Computed values

Formula	Symmetry	Case	Theory	Remark	Result
Pu₂AsO₂	P3̄m1, No. 164	-	r2SCAN	-	sizes of spin moments (with spin-orbit coupling, Pu) 3.90 μB
Rh₂IrPt₂	Immm, No. 71	-	r2SCAN	-	reflectance (450 nm) 77 %; reflectance (550 nm) 80 %; reflectance (633 nm) 81 %; reflectance (650 nm) 81 %
YSc₂InN₄	P4mm, No. 99	+2.25% biaxial strain in the (001) plane, other dimensions held	PET-OMAD-S+D3(BJ) (machine-learned potential)	-	energy relative to the unstrained cell 16.57 meV/atom; mean in-plane stress, positive in tension 9.090 GPa
Ca₂LuWO₆	C2/m, No. 12	-	r²SCAN+U	-	energy of formation -3.14 eV per atom
Co₂MnAl(111) deposited on ThO₂(111)	-	-	r²SCAN+rVV10 with HSE06 band edges	this method failed a lab check: a barrier's change between two metals on one substrate	electron barrier 2.00 eV; hole barrier 4.03 eV
Nb3MoSeS7	R3m	-	r²SCAN+rVV10	-	log moment slope with log volume 0.57; hydrostatic bulk modulus 38.7 GPa
YMnAlO₅	Pbam, No. 55	at 600 K	r²SCAN+U	-	lattice thermal conductivity (a) 5.6 W/(m K); lattice thermal conductivity (b) 7.9 W/(m K); lattice thermal conductivity (c) 7.8 W/(m K)
LaPdAuSn₂	P2₁/m, No. 11	-	r2SCAN	-	energy of formation -0.76 eV per atom
Tl₂CaCeSe₄	P2/m, No. 10	-	r²SCAN+rVV10	-	hole mass (at 6° from the normal to the ab plane) 0.38 m_e; hole mass (along b) 0.87 m_e; hole mass (at 6° from a) 1.6 m_e
Li₂PbO₃	C2/c, No. 15	-	r2SCAN	-	electronic permittivity 4.85; ionic permittivity 22.8; refractive index 2.20; birefringence 0.171; reflectance below the gap 0.141; electronic polarisability 8.60 Å³ per formula unit
Cs₂MgTe₂	P4₂/mcm, No. 132	(100)-oriented surface	r²SCAN+rVV10	-	surface ionization energy 3.59 eV
KAuIn₂SeS₃	P3m1, No. 156	(112̄0)-oriented surface	r²SCAN+rVV10	-	surface energy 0.53 J/m²
1T-SnSe₂	-	-	optB88-vdW	-	lowest optical phonon at the zone centre (negative if imaginary) 117.3 cm⁻¹
Cu3Ag4	I4mm	-	r2SCAN	-	interband ε2 (0.5 eV) 36; interband ε2 (0.75 eV) 12; interband ε2 (1 eV) 4.1; interband ε2 (1.25 eV) 1.9; interband ε2 (1.5 eV) 1.1; interband ε2 (2 eV) 2.6
AgZn₂PuO₆	P1, No. 1	-	r²SCAN+U	-	net moment 0.00 μB per atom
ZrSn₂O₆	P3̄1m, No. 162	-	r2SCAN	-	energy of formation -2.40 eV per atom
Sc₂CF₂	P3̄m1, No. 164	-	r²SCAN+rVV10 and r²SCAN	-	electron Frohlich coupling 1.42; electron polaron binding 103 meV; electron polaron mass 0.88 m_e; hole Frohlich coupling 2.51; hole polaron binding 182 meV; hole polaron mass 3.8 m_e
CsVOF₃	Pbam, No. 55	-	r²SCAN+U	-	quadrupole coupling size (V) 5.83 MHz; highest NQR line (V) 1.24 MHz; field gradient Vzz (O) -2.40 ×10²¹ V/m²; field gradient's asymmetry (O) 0.51; quadrupole coupling size (O) 1.49 MHz; highest NQR line (O) 0.426 MHz
KAgZn₃SO₃	Cm, No. 8	-	PBEsol	doubtful	static permittivity 16.6
Mg₉LaRh₃	P1̄, No. 2	V_Rh⁰ center (next to 10 Mg), 26-atom cell, from the pure elements	MACE-MPA-0 (machine-learned potential)	-	defect formation energy 1.92 eV
Ba₃HfTi₂O₉	Amm2, No. 38	-2.25% biaxial strain in the (010) plane	HSE06	-	computed band gap 3.97 eV
ZrV₂O₅	Pmc2₁, No. 26	-	r²SCAN+U	-	volume 10.2 Å³ per atom
Pt₄Pd₄Bi	I4/mmm, No. 139	-	PET-MAD-S 1.6 (machine-learned potential)	-	shear modulus (Hill average) 40.98 GPa; Young's modulus (Hill average) 114.0 GPa; elastic constant C11 240.2 GPa; elastic constant C12 130.6 GPa; elastic constant C13 151.9 GPa; elastic constant C33 210.0 GPa
KIn2GaBr4	P2/m	-	r²SCAN+rVV10	-	volume 33.8 Å³ per atom